formula & symmetry & system & method & remark & result & measured \\
\hline
amorphous In42Sn40W18 oxide & - & - & r2SCAN+rVV10 & a learned potential made the glass & vibrational entropy S_vib at 300 K 2.53 k_B per atom; ZPE 67.6 meV atom⁻¹ & - \\
Y6Ge2As3Te & C2/m & - & r2SCAN+rVV10 & - & ΔE_hull 62 meV atom⁻¹; energy of cohesion 5.32 eV per atom; total DOS at the Fermi energy 0.30 per eV per atom; Sommerfeld constant without mass enhancement 8.5 mJ/(mol K²); theoretical density 5.61 g/cm³; heat of formation with spin-orbit effects included -1.498 eV per atom & - \\
MnCr4Nb5 & P4/mmm & - & r²SCAN & - & ΔE_hull 143 meV atom⁻¹; energy of cohesion 4.80 eV per atom; total DOS at the Fermi energy 0.78 per eV per atom; Sommerfeld constant without mass enhancement 18.5 mJ/(mol K²); theoretical density 8.16 g/cm³ & - \\
Ir3Si & I4/mcm & - & r²SCAN & - & heat capacity Cv at 50 K 26.0 J/(mol K); heat capacity Cv at 100 K 59.2 J/(mol K); heat capacity Cv at 200 K 84.4 J/(mol K); heat capacity Cv at 298 K 92.0 J/(mol K); heat capacity Cv at 600 K 97.6 J/(mol K); heat capacity Cv at 1000 K 99.2 J/(mol K) & - \\
VLi2HO2 & P-3m1 & - & harmonic phonons (r2SCAN, with PBEsol+U's Born charges) & - & vib. entropy (298 K, r2SCAN) 82.2 J/(mol K); harmonic vibrational heat capacity at 298 K calculated with r2SCAN 102.6 J/(mol K); largest vibrational wavenumber at the Brillouin-zone centre (r2SCAN, LO shift omitted) 1008 cm⁻¹; r²SCAN minimum phonon frequency (negative if imaginary, otherwise set to 0) 0 cm⁻¹; lowest zone-centre optical mode frequency calculated with r2SCAN (negative if imaginary) 198 cm⁻¹; average phonon frequency ⟨ω⟩ calculated with r2SCAN 451 cm⁻¹ & - \\
RuHfB4 & Cmmm & - & r²SCAN & - & ΔE_hull 79 meV atom⁻¹; energy of cohesion 6.85 eV per atom; total DOS at the Fermi energy 0.23 per eV per atom; Sommerfeld constant without mass enhancement 3.30 mJ/(mol K²); theoretical density 9.52 g/cm³; heat of formation with spin-orbit effects included -0.609 eV per atom & - \\
NbTiZr2 & P4/mmm & - & r²SCAN & - & ΔE_hull 98 meV atom⁻¹; energy of cohesion 5.53 eV per atom; total DOS at the Fermi energy 1.34 per eV per atom; Sommerfeld constant without mass enhancement 12.64 mJ/(mol K²); theoretical density 6.44 g/cm³ & - \\
NbHfO4 & I-4m2 & under 16 GPa & PBEsol+DMFT & - & Sommerfeld coefficient 14.886 mJ/(mol K²) & - \\
PbNb5Se8 & C2/m & - & r²SCAN & - & ΔE_hull 87 meV atom⁻¹; energy of cohesion 4.84 eV per atom; total DOS at the Fermi energy 0.33 per eV per atom; Sommerfeld constant without mass enhancement 10.9 mJ/(mol K²); theoretical density 7.31 g/cm³; heat of formation with spin-orbit effects included -0.895 eV per atom & - \\
TiHfS4 & P2/m & - & r2SCAN+rVV10 & - & heat capacity Cv at 50 K 30.0 J/(mol K); heat capacity Cv at 100 K 72.0 J/(mol K); heat capacity Cv at 200 K 118.8 J/(mol K); heat capacity Cv at 298 K 134.4 J/(mol K); heat capacity Cv at 600 K 145.8 J/(mol K); heat capacity Cv at 1000 K 148.2 J/(mol K) & - \\
Cr3V4 & Cm & - & r²SCAN & - & ΔE_hull 42 meV atom⁻¹; energy of cohesion 4.12 eV per atom; total DOS at the Fermi energy 1.06 per eV per atom; Sommerfeld constant without mass enhancement 17.43 mJ/(mol K²); theoretical density 6.73 g/cm³ & - \\
RuMo & Pmma & - & PBEsol+DMFT & - & Sommerfeld coefficient 6.508 mJ/(mol K²) & - \\
Mg2GeO4 & Fd-3m & - & r2SCAN, quasi-harmonic to first order, at constant pressure, with the electrons' part, if any & - & Cp(300 K) from r2SCAN 124.6 J/(mol K) & - \\
amorphous Si58H42 at 1.776 g/cm³ & - & - & r2SCAN+rVV10 & a learned potential made the glass & vibrational entropy S_vib at 300 K 1.83 k_B per atom; ZPE 121 meV atom⁻¹ & - \\
TiMoCo6 & P4/mmm & - & PBEsol+DMFT & - & Sommerfeld coefficient 22.856 mJ/(mol K²) & - \\
Ti3O5 & C2/m & - & r2SCAN+U & - & entropy of lattice vibrations at 50 K 4.8 J/(mol K); entropy of lattice vibrations at 100 K 24.8 J/(mol K); entropy of lattice vibrations at 200 K 82.4 J/(mol K); entropy of lattice vibrations at 298 K 135.2 J/(mol K); entropy of lattice vibrations at 600 K 254.4 J/(mol K); entropy of lattice vibrations at 1000 K 351.2 J/(mol K) & standard entropy = 30.92 cal/(mol K) (298 K, low-temperature calorimetry) \\
Ti2Ca2O5 & Pmmm & - & PBEsol+DMFT & - & Sommerfeld coefficient 12.150 mJ/(mol K²) & - \\
WN & Pnma & - & r²SCAN & - & ΔE_hull 215 meV atom⁻¹; energy of cohesion 6.64 eV per atom; total DOS at the Fermi energy 0.35 per eV per atom; Sommerfeld constant without mass enhancement 1.66 mJ/(mol K²); theoretical density 16.17 g/cm³; heat of formation with spin-orbit effects included -0.235 eV per atom & WN (hexagonal, P-6m2): density = 15940 kg/m³; WN (δ, WC-type, P-6m2): formation enthalpy = -24.5 kJ/mol (298 K) \\
Ir8Sr3B6 & Fmmm & - & r²SCAN & - & ΔE_hull 9 meV atom⁻¹; energy of cohesion 6.49 eV per atom; total DOS at the Fermi energy 0.20 per eV per atom; Sommerfeld constant without mass enhancement 8.0 mJ/(mol K²); theoretical density 12.87 g/cm³; heat of formation with spin-orbit effects included -0.613 eV per atom & - \\
Pt2CaSi2 & I4/mmm & - & r²SCAN & - & ΔE_hull 52 meV atom⁻¹; energy of cohesion 5.52 eV per atom; total DOS at the Fermi energy 0.47 per eV per atom; Sommerfeld constant without mass enhancement 5.55 mJ/(mol K²); theoretical density 9.28 g/cm³; heat of formation with spin-orbit effects included -0.942 eV per atom & - \\
TiSc2MgO & P4/mmm & in the MgSc2ZrO lattice & PBEsol+DMFT & - & Sommerfeld coefficient 16.160 mJ/(mol K²) & - \\
ReLi2KBr8 & P-1 & - & r2SCAN+rVV10 & - & ΔE_hull 63 meV atom⁻¹; energy of cohesion 3.05 eV per atom; total DOS at the Fermi energy 0.04 per eV per atom; Sommerfeld constant without mass enhancement 1.1 mJ/(mol K²); theoretical density 4.35 g/cm³; heat of formation with spin-orbit effects included -1.044 eV per atom & - \\
Ga2Zr & Cmmm & - & r²SCAN & - & ΔE_hull 26 meV atom⁻¹; energy of cohesion 4.41 eV per atom; total DOS at the Fermi energy 0.31 per eV per atom; Sommerfeld constant without mass enhancement 2.19 mJ/(mol K²); theoretical density 7.21 g/cm³ & - \\
amorphous Si73B27 oxynitride with 73% N & - & - & r2SCAN+rVV10 & a learned potential made the glass & vibrational entropy S_vib at 300 K 1.198 k_B per atom; ZPE 118 meV atom⁻¹ & - \\
InSc3 & Pmmn & - & r²SCAN & - & ΔE_hull 36 meV atom⁻¹; energy of cohesion 3.97 eV per atom; total DOS at the Fermi energy 0.66 per eV per atom; Sommerfeld constant without mass enhancement 6.20 mJ/(mol K²); theoretical density 4.47 g/cm³ & InSc3 (hexagonal, P63/mmc): density = 4.38 g/cm³ \\
Sc6Si2SbSe3 & C2/m & - & r²SCAN & - & ΔE_hull 40 meV atom⁻¹; energy of cohesion 5.01 eV per atom; total DOS at the Fermi energy 0.22 per eV per atom; Sommerfeld constant without mass enhancement 6.1 mJ/(mol K²); theoretical density 4.41 g/cm³; heat of formation with spin-orbit effects included -1.377 eV per atom & - \\
Ga2AlPSb2 & Imm2 & - & PET-OMAD-S (machine-learned potential) & - & softest optical mode frequency at q = 0 (negative if unstable) 51.48 cm⁻¹; average linear thermal expansion coefficient at 300 K 4.401 10⁻⁶/K; Grüneisen constant γ at 300 K 0.511; heat capacity Cp at 300 K 138.12 J/(mol K); standard entropy at 298.15 K 202.68 J/(mol K) & - \\
Zn4Pt3 & R-3m & - & r²SCAN & - & ΔE_hull 64 meV atom⁻¹; energy of cohesion 3.79 eV per atom; total DOS at the Fermi energy 0.33 per eV per atom; Sommerfeld constant without mass enhancement 5.39 mJ/(mol K²); theoretical density 13.09 g/cm³; heat of formation with spin-orbit effects included -0.490 eV per atom & - \\
ZnNi2 & C2/m & - & r²SCAN & - & ΔE_hull 38 meV atom⁻¹; energy of cohesion 3.72 eV per atom; total DOS at the Fermi energy 0.65 per eV per atom; Sommerfeld constant without mass enhancement 4.62 mJ/(mol K²); theoretical density 9.05 g/cm³ & - \\
Ti2V2C3 & C2/m & - & r2SCAN, harmonic & - & ω_upper/ω_lower of the lowest phonon gap (r2SCAN, 1 if none) 1.38; vibrational zero-point energy at the r²SCAN level 81.3 meV atom⁻¹; vib. entropy (298 K, r2SCAN) 95.2 J/(mol K) & - \\
ScSi & Pnma & - & r²SCAN & - & softest optical mode frequency at q = 0 (negative if unstable) 149.6 cm⁻¹; average linear thermal expansion coefficient at 300 K 9.079 10⁻⁶/K; Grüneisen constant γ at 300 K 1.428; heat capacity Cp at 300 K 44.90 J/(mol K); standard entropy at 298.15 K 46.06 J/(mol K) & ScSi (Cmcm): linear thermal expansion coefficient = 9.4 10⁻⁶/K (293 to 853 K) \\
ScHf2TaC4 & P2/m & - & r²SCAN & - & ΔE_hull 22 meV atom⁻¹; energy of cohesion 7.83 eV per atom; total DOS at the Fermi energy 0.13 per eV per atom; Sommerfeld constant without mass enhancement 2.40 mJ/(mol K²); theoretical density 10.86 g/cm³; heat of formation with spin-orbit effects included -0.935 eV per atom & - \\